First-principles data

| Formula | Space group | Case | Functional | Result |
|---|---|---|---|---|
| Ba4Se3S | R-3m | at 300 K | r²SCAN+rVV10 | cubic anharmonic force as a percentage of the harmonic force at classical thermal displacements 20; % of heat-carrying phonon scattering from 4ph processes 12; wave-like tunneling share of κ_L in percent 3 |
| orthorhombic Ba₂Sc₂O₅ | Pbam | - | r²SCAN | maximum phonon frequency 730 cm-1; highest zone-centre LO frequency 730 cm-1; average phonon frequency 288 cm-1; Debye temperature θ_D from the average phonon frequency 553 K; largest frequency gap in the phonon band structure 27 cm-1; ZPE 53.6 meV/atom |
| monoclinic C₆H₈Cl₃NO | P2₁/c | - | r²SCAN+rVV10 | magnitude of e²qQ/h at the N site 1.65 MHz; highest ν_NQR(N) 1.46 MHz |
| trigonal ScAgSe₂ | P3̄m1 | - | PBEsol | Hill shear modulus 25.31 GPa; VRH-averaged elastic modulus E 68.33 GPa; elastic constant C11 114.7 GPa; elastic constant C12 54.28 GPa; elastic constant C13 56.05 GPa; elastic constant C33 121.5 GPa |
| monoclinic YBS₃ | P2₁/c | 300 K | r²SCAN | lattice contribution to the thermal conductivity along a within one grain of size 100 nm 1.5 W/(m·K); intragranular κ_lat along the b axis (grain size 100 nm) 1.8 W/(m·K); grain-interior phonon thermal conductivity parallel to c at 100 nm grain size 1.9 W/(m·K) |
| orthorhombic carbon monoxide | Pnma | - | rVV10 | calculated lowest direct bandgap 5.197 eV |
| trigonal Ba₉Sn₃N₂(101̄1) slab | P3̄m1 | outermost layer a half-occupied layer of Ba₆N₂, subsurface Ba | r²SCAN | vacuum work function 2.1 eV |
| Mg2Rh4Si3 | Cmce | - | r²SCAN | plasma energy 3.11 eV; square root of the mean-square Fermi velocity 3.59 ×10⁵ m/s; interconnect figure of merit ρλ 19.8 ×10⁻¹⁶ Ω m²; minimum plasma frequency 2.71 eV; largest principal plasma frequency 3.55 eV; resistivity–mean free path product along the best axis 14.8 ×10⁻¹⁶ Ω m² |